Calculated properties

Ti2TaIr (space group P4/mmm); r2SCAN meta-GGA; E_f: -0.55 eV per atom
Tl3LaTm2Te6 (space group C2/m); r²SCAN+rVV10 shifted to the HSE06 gap; refractive index in the long-wavelength limit: 2.97; optical permittivity ε_opt: 8.85; n at 589 nm: 3.45; long-wavelength refractive-index anisotropy: 0.061; optical birefringence at 589 nm: 0.060; absorption threshold for vertical transitions at α = 1 μm⁻¹: 2.34 eV
CuMoTeO6 (space group P-42_1m); r²SCAN+rVV10; in-plane (ab) hole effective mass: 2.2 m_0
Al5P3As2 (space group Imm2); optB88-vdW; hole effective mass (harmonic mean over directions): 0.420 m_0